First-principles data

- barium dititanate (BaTi$_{2}$O$_{5}$) [C2], neutral titanium monovacancy, site 4c at 0.17 0.51 0.2, Ti-rich: r²SCAN formation energy 12.46 eV
- TeSe$_{2}$ [C2/m]: r²SCAN+rVV10 (remark: has imaginary modes) most negative phonon frequency -42 cm-1, upper limit of the phonon spectrum 261 cm-1
- NaZnPO4 [P21/c], self-trapped hole: r²SCAN energy gain of the trapped state over the delocalized state 0.78 eV, level position above the VBM 2.11 eV, distortion energy E$_{dist}$ 1.33 eV
- Ce$_{2}$Pt$_{4}$ZnSn$_{3}$ [P$\bar{4}$m2], -2.25% biaxial strain in the (110) plane: SOGGA11 net magnetic moment μ 0.15 μB per atom
- ordered Zr$_{0.125}$Ti$_{0.875}$N [Fm$\bar{3}$m]: r²SCAN interband ε$_{2}$ averaged over 800–2500 nm 8.1
- NaHg$_{6}$In [Cmmm]: r²SCAN Hg-5d N(E$_{F}$) per eV per Hg atom 0.007, In-5s N(E$_{F}$) per eV per In atom 0.028, In-5p N(E$_{F}$) per eV per In atom 0.64
- BiOI/BiTeCl heterobilayer: r²SCAN+rVV10 binding energy between the layers 9.80 meV/Å², d$_{interlayer}$ 3.48 Å
- V$_{6}$RuIr [Amm2]: r²SCAN bulk modulus B 247 GPa
- Er$_{2}$CuGe$_{4}$O$_{12}$ [P$\bar{1}$]: r²SCAN stiffness matrix element C$_{11}$ 141 GPa, stiffness matrix element C$_{12}$ 74.9 GPa, stiffness matrix element C$_{13}$ 85.8 GPa, stiffness matrix element C$_{22}$ 177 GPa, stiffness matrix element C$_{23}$ 83.8 GPa, stiffness matrix element C$_{33}$ 202 GPa
- PdAsO4 [Pnc2]: HSE06 calculated band gap 1.36 eV
- Al (111) on a TaSi$_{2}$ (0001) substrate: r²SCAN+rVV10 reversible work per unit area to separate the interface into two free surfaces 3.10 J/m2, W$_{ad}$ (capped at 2γ_metal) 2.06 J/m2, contact angle (CA) 0 degrees, vertical distance across the interface 2.20 Å
- LiScVCl$_{6}$ [P$\bar{3}$1c]: r²SCAN with spin–orbit coupling orbital moment of V for c-axis magnetisation -0.024 Bohr magnetons, m$_{orb}$(V) for M ∥ [1 $\bar{1}$ 0] -0.023 Bohr magnetons
- double perovskite La$_{2}$MgGeO$_{6}$: r²SCAN+rVV10 calculated band gap 4.86 eV
- Nb$_{4}$HgC$_{2}$As [P$\bar{6}$m2]: PET-OMAD-S (machine-learned potential) formation energy from the elements -0.59 eV per atom
- Li$_{4}$BiGaO$_{6}$ [C2]: r²SCAN formation energy from the elements -1.85 eV per atom
- SrLa$_{2}$SnN [P4/mmm]: r²SCAN+rVV10 unscreened Drude plasma frequency ħω_p 3.23 eV, minimum principal-axis bare plasma energy ħω_p,min 2.99 eV, lowest-energy plasmon 11.23 eV, α$_{s}$ (opaque sample) 58 %, visible light transmittance of a 10 nm film 36 %, hyperbolic bandwidth 0.00 eV
- V2Ru3Zn [P4/mmm], -1.6% uniaxial strain along [001]: r²SCAN (remark: without LO-TO splitting) top zone-centre optical mode 327 cm-1
- TiNb$_{4}$Mo$_{5}$ [P4/mmm]: GGA-PBEsol (remark: doubtful) mean density of states in a window of roughly ±0.2 eV centred on E$_{F}$ 0.816 states/eV per atom
- TiO(NO3)2 [P-3]: r²SCAN+rVV10 crystal density 3.02 g/cc, decomposition energy ΔE$_{d}$ (compound minus competing phases) 277 meV/atom, cohesive energy of the solid 4.36 eV per atom
- α-Ga$_{2}$O$_{3}$ (0001)/Ru interface: r²SCAN γ$_{int}$ 2.80 J/m2
- chalcopyrite Ga$_{0.5}$Al$_{0.5}$P, phosphorus monovacancy, in the growth that favours it most: r²SCAN with HSE06 band edges (remark: further charges may be stable) defect formation energy at the valence band maximum (q = -3) 9.47 eV
- Ga6Se5S [Cm], sheet, 1 layer: LDA (remark: doubtful: it includes the strain energy of another functional's geometry) formation energy from the elements -0.55 eV per atom
- TiPd$_{2}$Au$_{4}$ [C2/m]: r²SCAN V/N 16.4 A^3/atom
- TbMn4Al8 [I4/mmm]: r²SCAN (remark: 4f levels left out) calculated band gap 0.00 eV